Crystal & Space group & Method & Remark & E_f [eV atom⁻¹] \\
\hline
Ti4GaSnN2 & P-6m2, #187 & DFT-HSE06 & doubtful: it includes the strain energy of another functional's geometry & -1.2 \\